DFT results

La9In3N2 [P-3m1], S substituting for N, 1 in 4 by PBEsol => near-Fermi-level density of states (DOS, window half-width ≈ 0.4 eV) 0.933 states/eV per atom
MgTi$_2$O$_4$ spinel [Fd$\bar{3}$m], biaxial ε$_∥$ = -2.4%, (111) plane by GFN1-xTB (tight binding) => near-Fermi-level density of states (DOS, window half-width ≈ 0.4 eV) 1.049 states/eV per atom, strain-induced change in total energy 7.401 meV atom⁻¹, mean biaxial stress (tension positive) -5.861 GPa
As5 In6 Sb1 [Cm] by PBEsol => near-Fermi-level density of states (DOS, window half-width ≈ 0.4 eV) 0.082 states/eV per atom
Ge2 Si5 Sn5 [P3m1], P substituting for Si (site 5 of 5), substituted fraction x = 1/15 by r²SCAN+SOC => near-Fermi-level density of states (DOS, window half-width ≈ 0.4 eV) 0.118 states/eV per atom